| Formula | Space group | Method | Remark | Threshold energy for direct absorption of 1 per micrometer [eV] | Calculated absorption edge offset above E$_{g}$ [eV] | Threshold energy for direct absorption of 10 per micrometer [eV] | α at 589 nm (direct transitions only) [per μm] | Ideal solar cell efficiency for a 0.5 μm thick absorber with direct absorption only [%] |
|---|---|---|---|---|---|---|---|---|
| NaLiPdF$_{6}$ | P4$_{2}$nm | r2SCAN shifted to the HSE06 gap | - | 4.55 | 0.21 | 4.74 | 0.00 | 0.0 |
| PmF$_{3}$ (promethium fluoride) | I4/mmm | r2SCAN shifted to the HSE06 gap | 4f levels left out | 8.07 | 0.84 | 9.10 | 0.00 | 0.0 |
| Sr$_{5}$Ga$_{6}$O$_{14}$ | P2$_{1}$/c | r2SCAN shifted to the HSE06 gap | - | 4.83 | 0.07 | 5.66 | 0.00 | 0.0 |
| Bi(TeO$_{3}$)F | P2$_{1}$/m | r2SCAN shifted to the HSE06 gap with spin–orbit coupling | - | 4.24 | 0.10 | 4.39 | 0.00 | 0.0 |
| LaTiSbO6 | P312 | r2SCAN shifted to the HSE06 gap | - | 5.08 | 0.38 | 5.16 | 0.00 | 0.0 |
| C8H6AgF6N4P | Fdd2 | r2SCAN+rVV10 shifted to the HSE06 gap | - | 3.76 | 0.02 | 4.15 | 0.00 | 0.4 |
| C$_{11}$H$_{11}$N$_{3}$O | P2$_{1}$ | r2SCAN+rVV10 shifted to the HSE06 gap | - | 3.10 | 0.01 | 3.14 | 0.00 | 2.2 |
| CaMg5S6 | C2/m | r2SCAN shifted to the HSE06 gap | - | 4.71 | 0.58 | 5.31 | 0.00 | 0.0 |
| C17H17NO5 | P-1 | r2SCAN+rVV10 shifted to the HSE06 gap | - | 4.11 | 0.03 | 4.16 | 0.00 | 0.0 |
| CsK$_{5}$I$_{6}$ | C2/m | r2SCAN+rVV10 shifted to the HSE06 gap | - | 4.99 | 0.03 | 5.79 | 0.00 | 0.0 |
| LiCoGaF6 | P42nm | r2SCAN+U shifted to the HSE06 gap | - | 7.19 | 1.90 | 7.99 | 0.00 | 0.0 |
| La$_{2}$ZnZrO$_{6}$ | R$\bar{3}$ | r2SCAN shifted to the HSE06 gap | - | 5.75 | 0.04 | 6.07 | 0.00 | 0.0 |
| SrHf(PO$_{4}$)$_{2}$ | C2/c | r2SCAN shifted to the HSE06 gap | - | 7.02 | 0.07 | 7.37 | 0.00 | 0.0 |
| K$_{3}$GeSe$_{3}$ | C2/m | r2SCAN+rVV10 shifted to the HSE06 gap | - | 2.88 | 0.03 | 3.24 | 0.00 | 5.9 |
| AgSn2(PO4)3 | R-3 | r2SCAN shifted to the HSE06 gap | - | 5.66 | 1.12 | 7.22 | 0.00 | 0.0 |
| BaZn$_{2}$H$_{6}$ | C2/m | r2SCAN shifted to the HSE06 gap | - | 4.06 | 0.90 | 4.74 | 0.00 | 0.0 |